DFT results

r2SCAN+rVV10 predicts that W0.25Mo0.75S2/WS2 bilayer has an adhesion energy of 17.95 meV/Å^2, an interfacial distance of 3.397 Å and an interface dipole (ID) of 0.028 eV.
r2SCAN+rVV10 gives In2Se3-oct/HfS3 bilayer an adhesion energy of 14.42 meV/Å^2, an interfacial distance of 3.426 Å and an interface dipole (ID) of 0.089 eV.
r2SCAN+rVV10 gives YOBr on HfNI an adhesion energy of 12.5 meV/Å^2, an interfacial distance of 3.69 Å and an interface dipole (ID) of -0.00303 eV.
r2SCAN+rVV10 gives PtSSe/W0.75Mo0.25Te2 bilayer an adhesion energy of 15.8 meV/Å^2, an interfacial distance of 3.68 Å and an interface dipole (ID) of 0.0676 eV.
r2SCAN+rVV10 predicts that PbI2/W0.75Mo0.25S2 bilayer has an adhesion energy of 11.83 meV/Å^2, an interfacial distance of 3.592 Å and an interface dipole (ID) of -0.062 eV.
r2SCAN+rVV10 predicts that MoSe2 on BiTeBr (remark: unreliable, as it has next to no gap) has an adhesion energy of 12.61 meV/Å^2 and an interfacial distance of 3.495 Å.
r2SCAN+rVV10 predicts that PbI2/PtTeS bilayer has an adhesion energy of 11.20 meV/Å^2, an interfacial distance of 3.501 Å and an interface dipole (ID) of -0.191 eV.